Computed values

1. TiSb2 (C2/m): r2SCAN meta-GGA electrons per atom (filled shells, Ti 3d) 3.0, band centre from the Fermi level (filled shells, Ti 3d) -1.33 eV, electrons per atom (filled shells, Sb 5s) 1.7, band centre from the Fermi level (filled shells, Sb 5s) -9.10 eV, electrons per atom (filled shells, Sb 5p) 3.4, band centre from the Fermi level (filled shells, Sb 5p) -2.81 eV
2. MgPd2CuGa2 (P-3m1, #164): r2SCAN meta-GGA electrons per atom (filled shells, Ga 4p) 2.5, band centre from the Fermi level (filled shells, Ga 4p) -3.69 eV
3. Zr4CuAl (I422, #97): r2SCAN meta-GGA electrons per atom (filled shells, Zr 4d) 3.1, band centre from the Fermi level (filled shells, Zr 4d) -1.28 eV, electrons per atom (filled shells, Cu 3d) 9.6, band centre from the Fermi level (filled shells, Cu 3d) -3.46 eV, electrons per atom (filled shells, Al 3p) 2.6, band centre from the Fermi level (filled shells, Al 3p) -2.26 eV
4. Cs3MoF8 (I-42m, #121): r²SCAN+U electrons per atom (filled shells, Cs 5p) 6.0, band centre from the valence band top (filled shells, Cs 5p) -6.61 eV, electrons per atom (filled shells, Mo 4d) 3.1, band centre from the valence band top (filled shells, Mo 4d) -4.68 eV, electrons per atom (filled shells, F 2p) 5.6, band centre from the valence band top (filled shells, F 2p) -3.30 eV
5. LaPd7O12 (Im-3): r2SCAN meta-GGA electrons per atom (filled shells, La 5d) 1.1, band centre from the Fermi level (filled shells, La 5d) -4.33 eV, electrons per atom (filled shells, La 4f) 0.2, band centre from the Fermi level (filled shells, La 4f) -3.05 eV, electrons per atom (filled shells, Pd 4d) 8.2, band centre from the Fermi level (filled shells, Pd 4d) -3.37 eV
6. Tb3Al (Pm-3m, #221): r2SCAN meta-GGA electrons per atom (filled shells, Tb 5d) 2.2, band centre from the Fermi level (filled shells, Tb 5d) -1.28 eV, electrons per atom (filled shells, Al 3p) 2.4, band centre from the Fermi level (filled shells, Al 3p) -1.59 eV
7. K3CePm2Se6 (C2/m, #12): r²SCAN+rVV10 electrons per atom (filled shells, K 3p) 6.0, band centre from the valence band top (filled shells, K 3p) -14.36 eV, electrons per atom (filled shells, Ce 5d) 1.7, electrons per atom (filled shells, Ce 4f) 1.2, band centre from the valence band top (filled shells, Ce 4f) -0.23 eV, electrons per atom (filled shells, Pm 5d) 1.8
8. Fe3RuIr12 (P4/mmm): r2SCAN meta-GGA electrons per atom (filled shells, Fe 3d) 6.5, band centre from the Fermi level (filled shells, Fe 3d) -3.57 eV, electrons per atom (filled shells, Ru 4d) 7.2, band centre from the Fermi level (filled shells, Ru 4d) -3.55 eV, electrons per atom (filled shells, Ir 5d) 7.9, band centre from the Fermi level (filled shells, Ir 5d) -3.60 eV
9. Ba3Bi(BO3)3 (R-3, #148): r2SCAN meta-GGA electrons per atom (filled shells, B 2p) 1.1, band centre from the valence band top (filled shells, B 2p) -4.48 eV, electrons per atom (filled shells, O 2p) 5.1, band centre from the valence band top (filled shells, O 2p) -2.90 eV
10. Pb8Y6OF32 (R-3): r2SCAN meta-GGA electrons per atom (filled shells, Pb 6s) 1.9, band centre from the valence band top (filled shells, Pb 6s) -5.18 eV, electrons per atom (filled shells, Pb 6p) 0.7, band centre from the valence band top (filled shells, Pb 6p) -3.90 eV, electrons per atom (filled shells, Y 4d) 0.9, band centre from the valence band top (filled shells, Y 4d) -4.24 eV
11. SrNiPdGa (R3m, #160): r2SCAN meta-GGA electrons per atom (filled shells, Ni 3d) 9.0, band centre from the Fermi level (filled shells, Ni 3d) -1.48 eV, electrons per atom (filled shells, Pd 4d) 9.4, band centre from the Fermi level (filled shells, Pd 4d) -3.42 eV, electrons per atom (filled shells, Ga 4s) 1.4, band centre from the Fermi level (filled shells, Ga 4s) -6.79 eV
12. Pa2RhC2 (I4/mmm, #139): r2SCAN meta-GGA electrons per atom (filled shells, Pa 6d) 2.7, electrons per atom (filled shells, Pa 5f) 1.5, band centre from the Fermi level (filled shells, Pa 5f) -1.99 eV, electrons per atom (filled shells, Rh 4d) 8.1, band centre from the Fermi level (filled shells, Rh 4d) -2.93 eV, electrons per atom (filled shells, C 2p) 2.9
13. Sr2Au2In (C2/c): r2SCAN meta-GGA electrons per atom (filled shells, Au 5d) 9.8, band centre from the Fermi level (filled shells, Au 5d) -4.69 eV, electrons per atom (filled shells, In 5s) 1.6, band centre from the Fermi level (filled shells, In 5s) -5.40 eV, electrons per atom (filled shells, In 5p) 3.0, band centre from the Fermi level (filled shells, In 5p) -2.00 eV
14. Co3Mn3Sb2O16 (P1): r²SCAN+U electrons per atom (filled shells, Sb 5p) 1.0, band centre from the valence band top (filled shells, Sb 5p) -5.13 eV, electrons per atom (filled shells, O 2p) 4.9, band centre from the valence band top (filled shells, O 2p) -3.03 eV
15. HgUI4 (C2/c): r²SCAN+rVV10 electrons per atom (filled shells, Hg 5d) 10, band centre from the valence band top (filled shells, Hg 5d) -5.11 eV, electrons per atom (filled shells, U 6d) 2.4, electrons per atom (filled shells, U 5f) 2.9, band centre from the valence band top (filled shells, U 5f) -1.28 eV, electrons per atom (filled shells, I 5p) 5.1
16. antiperovskite Sc3TlC: r2SCAN meta-GGA electrons per atom (filled shells, C 2p) 3.5, band centre from the Fermi level (filled shells, C 2p) -2.54 eV